First-principles data

Calculations on Au7Y3Ge4 in C2/m with DFT (r2SCAN) yield a permittivity at 633 nm (ε1) of 0.16 and a permittivity at 633 nm (ε2) of 23.